First-principles data

Within DFT-r2SCAN, Cu2LiNpP2 (P-3m1) is found to have a cell volume V (6 atoms) of 91.62 Å³.
Within DFT-PBEsol, AlCoCuRu (P4mm) is found to have a cell volume V (Z = 1) of 48.21 Å³.
Within PET-OMAD-S (machine-learned potential), Ag3B (P6322) (remark: doubtful: it relaxed to a cell whose proportions differ from the given one's by over 8%) is found to have a cell volume V of 119.1 Å³, a number of atoms in the cell of 8 and a volume per atom of 14.89 Å³.
Within DFT-PBEsol, Br2CdCl4RbSb (C2) is found to have a cell volume V of 606.5 Å³ and a number of atoms in the cell of 18.
GaO6RbSi2 (C2221) was studied in DFT-r2SCAN, where its cell volume V (40 atoms) equals 632.4 Å³.
Ba2Cu3LaO6 (P4/mmm) was studied in DFT-r2SCAN, where its cell volume V (12 atoms) equals 182.8 Å³ and its volume per atom equals 15.23 Å³.
Within DFT-PBEsol, FeGa2Rh (Fm-3m) is found to have a cell volume V of 200.5 Å³, a number of formula units Z of 4 and a volume per atom of 12.53 Å³.
Within DFT-r2SCAN, Li6BeO4 (P63mc) is found to have a cell volume V (22 atoms) of 167.0 Å³.
Within DFT-r2SCAN, rock-salt CW is found to have a cell volume V (Z = 4) of 83.12 Å³.
AsI3 (P-31m) was studied in DFT (LDA), where its cell volume V (Z = 2) equals 276.9 Å³.
N64ReTa63 (I4/mmm) was studied in DFT-r2SCAN, where its cell volume V (256 atoms) equals 2747 Å³.
BiClS (Pnma) was studied in DFT-r2SCAN, where its cell volume V (12 atoms) equals 325.2 Å³.